Computed values

Y$_{2}$NbRu$_{2}$Os (P4/mmm, no. 123); GGA-PBEsol; cell volume 107.0 Å³; number of formula units Z 1; volume per atom 17.84 Å³
ZrHf$_{3}$Si$_{8}$ (Cm, no. 8); GGA-PBEsol; cell volume 383.5 Å³; number of atoms in the cell 24
Ta$_{2}$W$_{2}$Mo (C2/m, no. 12); r²SCAN; cell volume (Z = 2) 165.5 Å³
Ir$_{5}$Bi (C2/m, no. 12); r²SCAN; cell volume 2769 Å³; number of formula units Z 26; volume per atom 17.75 Å³
CaGeO$_{3}$ (P$\bar{1}$, no. 2); HSE; cell volume (30 atoms) 410.4 Å³
V$_{4}$InC$_{2}$As (P$\bar{6}$m2, no. 187); HSE; cell volume (8 atoms) 97.89 Å³
MoPt$_{3}$ (Pmmm, no. 47); r²SCAN; cell volume 60.72 Å³; number of formula units Z 1; volume per atom 15.18 Å³
NbS (P$\bar{6}$m2, no. 187); GGA-PBEsol; cell volume (2 atoms) 30.30 Å³
KC (Immm, no. 71); GGA-PBEsol; cell volume 204.9 Å³; number of formula units Z 4
Sc$_{2}$Ir$_{5}$SiB$_{2}$ (P4/mbm, no. 127); r²SCAN; cell volume 262.2 Å³; number of atoms in the cell 20
BaGa$_{2}$HfO$_{6}$ (R$\bar{3}$, no. 148); GGA-PBEsol; cell volume (hexagonal axes) 445.9 Å³; number of formula units Z 3
InAlS$_{3}$ (R3c, no. 161); GGA-PBE; cell volume (hexagonal axes) 597.9 Å³; number of atoms in the cell 30; volume per atom 19.93 Å³
MgGeO$_{3}$ (P2$_{1}$/m, no. 11); rev-vdW-DF2; cell volume 122.5 Å³; number of formula units Z 2
L12 Pt3Ag (Pm-3m); GGA-PBE; cell volume (4 atoms) 63.79 Å³
NbAu$_{4}$Ag (P4/mmm, no. 123); GAM; cell volume 111.1 Å³; number of atoms in the cell 6
IrPtCu (P3m1, no. 156); GGA-PBEsol; cell volume (3 atoms) 40.94 Å³